Q: What does PBE give for YCo9Al2 (I41/amd) (remark: another spin order may be lower)?
A: The total magnetic moment is 10.55 μB per formula unit.

Task: estimate the r2SCAN result for Ti4NiHg4 (I4/mmm).
Answer: total magnetic moment 0.00 μB per formula unit

Task: estimate the MS0 result for URuSb2 (P4/nmm) (remark: other calculations of this phase find no net moment).
Answer: total magnetic moment 1.70 μB per formula unit

Q: What does HSE06 give for Cu2Pa4O11 (C2/c)?
A: The total magnetic moment is 0.00 μB per formula unit.

Q: What does r2SCAN give for Ag2HgAl2Se5 (C2)?
A: The total magnetic moment is 0.00 μB per formula unit.

Task: estimate the LDA result for FeCo3Ga2 (Cmmm) (remark: another spin order may be lower).
Answer: total magnetic moment 5.01 μB per formula unit

Task: estimate the HSE06+D3 result for FeV2O4 (Fd-3m).
Answer: total magnetic moment 0.00 μB per formula unit

Q: What does r²SCAN+U give for BaCrO3(TeO3) (P21)?
A: The total magnetic moment is 0.00 μB per formula unit.